Compound  Theory  Remark  Result
tetragonal BaWO$_{4}$(001)/orthorhombic SiS$_{2}$(010)  r²SCAN+rVV10  -  work of separation 0.34 J/m²; shortest distance across 3.11 Å; interface dipole 0.19 eV
hexagonal ZnO(10$\bar{1}$0)/wurtz-stannite AgCd$_{2}$GaS$_{4}$(110)  r²SCAN+rVV10  -  work of separation 0.771 J/m²; shortest distance across 2.27 Å; interface dipole -0.408 eV
cubic CoAl(110)/tetragonal AlGaAs$_{2}$(100) [zincblende (110)]  r²SCAN+rVV10  this method failed a lab check: work of separation  work of separation 2.09 J/m²
bilayer CuInP2Se6  r²SCAN+rVV10  this method failed a lab check: work of separation  work of separation 0.292 J/m²
Fm-3m LiF(100) on Pa-3 MgSe2(100)  r²SCAN+rVV10  -  work of separation 0.249 J/m²; shortest distance across 2.00 Å; interface dipole -1.84 eV
cubic ZrN(100)/orthorhombic Zr$_{2}$Se(100)  r²SCAN+rVV10  -  work of separation 1.30 J/m²; shortest distance across 2.28 Å; contact potential -1.75 eV
P-3m1 PtSe2(0001) on Pmn21 Cu2CdGeS4(010)  r²SCAN+rVV10  this method failed a lab check: work of separation  work of separation 0.414 J/m²
film of Ag(111) on Zr-terminated 211 MAX-type Zr$_{2}$SnC(0001)  r²SCAN+rVV10  -  work of separation 2.94 J/m²; work of adhesion (at most twice the metal's surface energy) 2.48 J/m²; contact angle 0 degrees; spacing 2.53 Å